Calculated properties

## Zr0.852Te0.148Se2 (P-3m1), random alloy
HSE06 results
least direct gap at the points calculated: 1.91 eV
calculated gap bowing: 0.15 eV